Compound; Symmetry; Functional; Result
Sn2TaTi3; No. 164; r²SCAN+SOC; "unit cell volume 108.6 Å³; number of formula units Z 1; volume per atom 18.11 Å³"
HgSbAs; R3m; rev-vdW-DF2; "conventional cell volume (hexagonal axes) 266.6 Å³; number of formula units Z 3"
Nb2Si4TiZr; No. 6; DFT-PBEsol; "cell volume 123.7 Å³; number of formula units Z 1"
CuNiRhTa; No. 119; WC; "unit cell volume 105.9 Å³; number of atoms in the cell 8"
Sc5Mn3Fe2Ni20; C2; DFT (r2SCAN); conventional cell volume (60 atoms) 754.8 Å³
Al3InO6; No. 12; SevenNet-0 (machine-learned potential); "cell volume 221.0 Å³; number of formula units Z 2"
OsSb2; Pnnm; DFT-PBE; unit cell volume (Z = 2) 132.5 Å³
PtTe4Y5; No. 139; PET-OMat-S (machine-learned potential); "unit cell volume 569.7 Å³; number of atoms in the cell 20; volume per atom 28.49 Å³"